DFT results

Compound & Space group & Functional & Remark & Magnetic moment per formula unit [μB] \\
\hline
HfTiVSe$_6$ & Cm, monoclinic & vdW-DF-C09 & another spin order may be lower & 1.21 \\
CuZr2O5 & P21 & r²SCAN & - & 0.00 \\
rhombohedral WAgF7 & #146 & r2SCAN+rVV10 & - & 0.00 \\
Ta3S2 & I4/mmm & r²SCAN & - & 0.00 \\
PuIr$_2$B$_2$C & I4/mmm, tetragonal & r²SCAN & the magnetic order is undecided & 4.67 \\
Be$_3$FeCoZn$_3$ & P$\bar{4}$m2, tetragonal & GGA-PBE & another spin order may be lower & 2.07 \\
Zn$_2$V$_3$MnO$_8$ & R$\bar{3}$m, rhombohedral & BEEF-vdW & another spin order may be lower & 9.99 \\
hexagonal Ni6ErSi4 & #187 & r²SCAN & 4f moments left out & 0.00 \\